First-principles data

compound & space group & case & lab value & functional & remark & result \\
\hline
ZrTiAu4 & P4/mmm & - & - & r2SCAN & - & magnetic moment at the Zr site -0.23 μB; magnetic moment at the Ti site 0.64 μB \\
CaCu2S2 & P-3m1 & interstitial Cu & - & DD-RSH-CAM & - & E(+/0) - E$_{VBM}$ 2.72 eV; E$_{CBM}$ - E(+/0) 0.24 eV \\
Sr$_2$CuZnO$_2$Se$_2$ & P3m1, #156 & - & - & r2SCAN & - & per-axis rms displacement of Sr atoms from equilibrium at 298 K 0.102 Å; per-axis rms displacement of Cu atoms from equilibrium at 298 K 0.115 Å; per-axis rms displacement of Zn atoms from equilibrium at 298 K 0.108 Å; per-axis rms displacement of O atoms from equilibrium at 298 K 0.104 Å; per-axis rms displacement of Se atoms from equilibrium at 298 K 0.099 Å \\
WMoSe$_4$ & P$\bar{6}$m2, #187 & - & - & r²SCAN+rVV10 & - & bulk elastic modulus 51 GPa \\
Zr2NiAs & P21/m & - & - & r2SCAN & - & shear modulus μ 82.0 GPa; tensile modulus 208 GPa; Poisson ratio (ν) 0.27; ρ 7.44 g cm⁻³; bulk modulus 150 GPa; Ranganathan–Ostoja-Starzewski anisotropy index 0.23 \\
Hf$_2$Ti$_4$In$_3$ & C2/m, #12 & (1 0 0) facet, 13.8 Å film & - & PBEsol & - & surface energy σ 1.77 J m-2 \\
Ni2Si & Pnma & - & formation enthalpy -132 kJ/mol (anti-PbCl2 type, low-temperature form, 298 K) & rVV10 & - & E$_{form}$ -0.46 eV atom⁻¹ \\
SnSiO4 & I-4 & - & - & AFQMC on cohesion (with the RPA's size correction) & - & atomisation energy per atom calculated with AFQMC 5.429 eV atom⁻¹; correlation fraction of the cohesive energy (E$_{coh}$^corr/E$_{coh}$) 36 % \\
Ag$_6$GeO$_4$(SO$_4$) & I4$_1$/amd, #141 & n-type conduction & - & r²SCAN + spin-orbit coupling & The undoped crystal's own electrons and holes change the coefficient by 10 μV/K or more up to 10¹⁹ per cm³ at 300 K, up to 10²⁰ at 600 K and up to 10²⁰ at 900 K, and the second set's often at heavier doping and lower temperature too. Those values hang on the gap, and on giving electrons and holes the same relaxation time. r2SCAN can close a real gap. HSE06 gives these bands a gap of 0.78 eV & peak τ-scaled power factor σS²/τ at 300 K under the constraint abs(S) ≥ 100 μV K⁻¹ 2.8 ×10¹⁰ W/(m K² s); peak τ-scaled power factor σS²/τ at 600 K under the constraint abs(S) ≥ 100 μV K⁻¹ 7.7 ×10¹⁰ W/(m K² s); peak τ-scaled power factor σS²/τ at 900 K under the constraint abs(S) ≥ 100 μV K⁻¹ 15 ×10¹⁰ W/(m K² s) \\
LaNi2Rh3 & P6/mmm & - & - & r2SCAN & - & line resistivity at 8 nm linewidth and 300 K (square cross-section, r2SCAN with any spin-orbit coupling correction) 32.9 μΩ·cm; electron transport relaxation time τ$_{tr}$ at 300 K (Drude model, r2SCAN, incl. any SOC correction) 8.6 fs; phonon-limited resistivity at 77 K from the Ziman formula (r2SCAN, including any spin-orbit correction) 4.42 μΩ·cm; plasma energy ħω_p (r2SCAN) 4.77 eV; (1/ρ)(dρ/dT) of the phonon-limited resistivity at 300 K in r2SCAN with any SOC correction 0.356 % per K; ρ$_{max}$/ρ$_{min}$ over directions (r2SCAN, SOC-corrected where applicable) 1.05 \\
anatase TiO$_2$ & I4$_1$/amd, #141 & - & density 3830 kg/m³ (anatase) & r²SCAN+U & - & ρ 3.86 g cm⁻³; energy relative to competing phases -151 meV atom⁻¹ \\
Na2BiCrF8 & Cmmm & - & - & HSE06 & - & calculated E$_{gap}$ 4.49 eV \\
IrAuSn$_4$ & P4/mmm, #123 & - & - & r2SCAN & metallic, and in good metals electrons carry most of the heat & Wiedemann–Franz estimate of κ$_e$ at T = 300 K 36 W m-1 K-1; B/G 3.76; longitudinal speed of sound 3.55 km s⁻¹; sound velocity v$_T$ (shear mode) 1.57 km s⁻¹; average speed of sound 1.78 km s⁻¹; θ$_{Debye}$ 186 K; minimum lattice thermal conductivity 0.46 W m-1 K-1 \\
F-43m GaAs(111)B on F-43m AlP(111)A, fit 3 & - & - & - & r²SCAN+rVV10 with dielectric-dependent hybrid r²SCAN band edges & not checked against measurements & valence band lineup (film measured from the substrate) 1.31 eV \\
Sc2CoZn & Cmcm & - & - & r²SCAN + spin-orbit coupling & - & spin contribution to the magnetization 0.09 T \\
VPd$_9$Cu$_2$ & P4/mmm, #123 & - & - & r²SCAN + spin-orbit coupling & - & anisotropy constant K 0.13 MJ/m³; anisotropy energy E$_{ani}$ 0.13 meV per magnetic atom \\